Computed values

r2SCAN gives Ca2LaZn6 (space group P6/mmm) a bulk modulus B of 49 GPa.

r2SCAN predicts that NiCd (space group Fd-3m) has a bulk modulus B of 106 GPa.